DFT results

MnSe (100) grown on MgSe (100) by r2SCAN+rVV10 -> work of separation per unit area 1.08 J m-2, d_min (film–substrate) 2.71 Å, interface dipole potential step ΔV 0.338 eV
hexagonal C (0001) grown on ScGe2 (010) by r2SCAN+rVV10 -> work of separation per unit area 0.765 J m-2, d_min (film–substrate) 2.55 Å, ΔΦ (C relative to ScGe2) 1.36 eV